At the r2SCAN level, CaTiTeO6 (space group P-31c) (at 600 K) shows a cubic-to-harmonic force ratio in percent at classical thermal displacements of 19, a four-phonon share of heat-carrying phonon scattering in per cent of 8 and a percentage of lattice thermal conductivity from wave-like tunnelling of 14.

At the phonons at Γ and the response to a field (r²SCAN) level, Cu4HfSe4 (space group P-43m, cubic) (temperature: 600, bands: hse06, carriers: electrons, doping: 19) shows a static dielectric constant used in AMSET of 9.3 and an effective polar phonon energy of 21 meV.

At the r²SCAN+U level, FeLi3Na2O4 (space group Pnnm, orthorhombic) shows an effective electron mass in the c direction of 7.3 m_e, an electron effective mass along b of 21 m_e and an electron mass parallel to the a-axis of 43 m_e.

At the DD-RSH-CAM level, cadmoselite (CdSe) (pressure: 0.5 GPa) shows a calculated energy band gap of 1.7 eV. In experiments on CdSe (hexagonal, P63mc) at ambient pressure, the band gap is 1.74 eV.

According to HSE06, CuSi2 (space group P4/mmm, tetragonal) has a mean atomic volume of 14 Å³/atom.

According to r2SCAN, orthorhombic GaLiS2 has a compression modulus of 47 GPa.

According to r2SCAN, AgCsI2 (space group C2/c, monoclinic) has an enthalpy of formation of -1.1 eV/atom.

At the r2SCAN level, Ag3La2Mg (space group P-3m1, trigonal) shows an interband contribution to ε_2 at 3 eV of 7.4 and an interband contribution to ε_2 at 5 eV of 7.1.